Simulation summary

DFT (r2SCAN) run on BaRu2Ga2B (P4/mmm) finished: energy above hull = 0.0 meV/atom, cohesive energy = 4.89 eV/atom, states at Fermi level = 0.46 per eV per atom, unenhanced Sommerfeld coefficient = 6.48 mJ/(mol K²), density = 7.47 g/cm³
PBEsol+DMFT run on TaRh (Pmma, orthorhombic) finished: electronic heat capacity coefficient γ = 4.210 mJ/(mol K²)
DFT (r2SCAN) run on LaRuPO (P4/nmm) finished: energy above hull = 0.0 meV/atom, cohesive energy = 6.37 eV/atom, states at Fermi level = 0.30 per eV per atom, unenhanced Sommerfeld coefficient = 2.80 mJ/(mol K²), density = 6.84 g/cm³ [lab value: Sommerfeld coefficient = 3.9 mJ/(mol K²) (ZrCuSiAs type)]
PBEsol+DMFT at 600 K with a fixed double counting run on Ti3ZnN (Cmcm, orthorhombic) finished: magnetic ions' share of the states at the poorer edge of the gap by DMFT, taken as 0 if there is no gap or a wide band sets it = 0.00 %, electronic heat capacity coefficient by DMFT = 11.05 mJ/(mol K²)
PBEsol+DMFT run on (010) BaFeN3 surface (C2/m, monoclinic), 6.6 Å film finished: electronic heat capacity coefficient γ = 12.620 mJ/(mol K²)
DFT (r2SCAN) run on X1-holmium oxyorthosilicate (Ho2SiO5) finished: isochoric heat capacity (50 K) = 24.8 J/(mol K), isochoric heat capacity (100 K) = 62.4 J/(mol K), isochoric heat capacity (200 K) = 114.4 J/(mol K), isochoric heat capacity (298 K) = 144.0 J/(mol K), isochoric heat capacity (600 K) = 180.0 J/(mol K), isochoric heat capacity (1000 K) = 192.0 J/(mol K)
PBEsol+DMFT run on LaNiRuAl2 (P4/nmm, tetragonal) finished: electronic heat capacity coefficient γ = 8.690 mJ/(mol K²)
DFT (r2SCAN) run on Bi2Ge3O9 (P63/m, hexagonal) finished: vibrational entropy (50 K) = 39 J/(mol K), vibrational entropy (100 K) = 106 J/(mol K), vibrational entropy (200 K) = 227 J/(mol K), vibrational entropy (298 K) = 322 J/(mol K), vibrational entropy (600 K) = 528 J/(mol K), vibrational entropy (1000 K) = 697 J/(mol K)
DFT (r2SCAN) run on YScB4 (P6/mmm, hexagonal) finished: energy above hull = 14 meV/atom, cohesive energy = 6.24 eV/atom, states at Fermi level = 0.29 per eV per atom, unenhanced Sommerfeld coefficient = 4.08 mJ/(mol K²), density = 4.43 g/cm³
DFT (r2SCAN) run on Nb2CuAl3 (R-3m, rhombohedral) finished: energy above hull = 0.0 meV/atom, cohesive energy = 5.08 eV/atom, states at Fermi level = 0.10 per eV per atom, unenhanced Sommerfeld coefficient = 1.44 mJ/(mol K²), density = 6.06 g/cm³
PET-OMAD-S (machine-learned potential) run on TiV2Mo (Fm-3m, cubic) finished: lowest optical phonon at the zone centre (negative if imaginary) = 156.8 cm⁻¹, mean linear thermal expansion coefficient at 300 K = 8.259 10⁻⁶/K, mean Grüneisen parameter at 300 K = 1.510, heat capacity at constant pressure at 300 K = 94.36 J/(mol K), entropy at 298.15 K = 123.00 J/(mol K)
r2SCAN+DMFT at 600 K with a fixed double counting run on V4Mn4C (P4/mmm, tetragonal), double counting: fixed, bands: r2scan, kelvin: 600 finished: magnetic ions' share of the states at the poorer edge of the gap by DMFT, taken as 0 if there is no gap or a wide band sets it = 0.00 %, electronic heat capacity coefficient by DMFT = 20.7 mJ/(mol K²)
DFT (r2SCAN) run on amorphous W41N33Al13Ir13 (remark: a learned potential made the glass) finished: vibrational entropy at 300 K = 3.12 k_B per atom, zero-point energy = 55.0 meV/atom
DFT (r2SCAN) run on Y2Ni3CuP4 (P-4m2) finished: energy above hull = 36 meV/atom, cohesive energy = 4.95 eV/atom, states at Fermi level = 0.30 per eV per atom, unenhanced Sommerfeld coefficient = 7.0 mJ/(mol K²), density = 6.22 g/cm³
r2SCAN, harmonic, at constant volume run on Y3Hf2N5 (R-3m) finished: harmonic heat capacity at 298 K by r2SCAN = 201 J/(mol K)
DFT (r2SCAN) run on Y3Pd8Cu (R3m, rhombohedral) finished: energy above hull = 162 meV/atom, cohesive energy = 4.76 eV/atom, states at Fermi level = 0.49 per eV per atom, unenhanced Sommerfeld coefficient = 13.8 mJ/(mol K²), density = 9.09 g/cm³
PBEsol+DMFT run on TaW2Mo (Immm, orthorhombic) finished: electronic heat capacity coefficient γ = 3.748 mJ/(mol K²)
DFT (r2SCAN) run on GaAl2C (R-3m, rhombohedral) finished: energy above hull = 106 meV/atom, cohesive energy = 4.43 eV/atom, states at Fermi level = 0.10 per eV per atom, unenhanced Sommerfeld coefficient = 0.96 mJ/(mol K²), density = 3.85 g/cm³
a learned potential, harmonic, on a structure that the potential relaxed and DFT didn't run on CrSb7As24Te48 (Cm, monoclinic) finished: ratio of the lowest phonon gap's upper edge to its lower (1 if there is no gap) by a learned potential = 1.06, zero-point energy by a learned potential = 19.9 meV per atom, vibrational entropy at 298 K by a learned potential = 3608 J/(mol K)
DFT (r2SCAN) run on Rh8PdPt2 (C2/m, monoclinic) finished: energy above hull = 32 meV/atom, cohesive energy = 5.35 eV/atom, states at Fermi level = 1.46 per eV per atom, unenhanced Sommerfeld coefficient = 37.8 mJ/(mol K²), density = 14.13 g/cm³, formation energy with spin-orbit coupling = 0.011 eV/atom
DFT (r2SCAN) run on ZrNi2Ge2 (I4/mmm, tetragonal) finished: energy above hull = 49 meV/atom, cohesive energy = 5.13 eV/atom, states at Fermi level = 0.53 per eV per atom, unenhanced Sommerfeld coefficient = 6.25 mJ/(mol K²), density = 8.02 g/cm³
DFT (r2SCAN) run on BaZnO2 (P3121) finished: vibrational entropy (50 K) = 12.4 J/(mol K), vibrational entropy (100 K) = 37.6 J/(mol K), vibrational entropy (200 K) = 81.6 J/(mol K), vibrational entropy (298 K) = 114.0 J/(mol K), vibrational entropy (600 K) = 178.4 J/(mol K), vibrational entropy (1000 K) = 228.0 J/(mol K)
PET-OMAD-S (machine-learned potential) run on ScS (scandium monosulphide) (P-6m2, hexagonal) finished: entropy at 298.15 K = 48.50 J/(mol K)
DFT (r2SCAN) run on Pd3InBi2 (Cmcm, orthorhombic) finished: energy above hull = 36 meV/atom, cohesive energy = 3.57 eV/atom, states at Fermi level = 0.46 per eV per atom, unenhanced Sommerfeld coefficient = 6.54 mJ/(mol K²), density = 10.86 g/cm³, formation energy with spin-orbit coupling = -0.322 eV/atom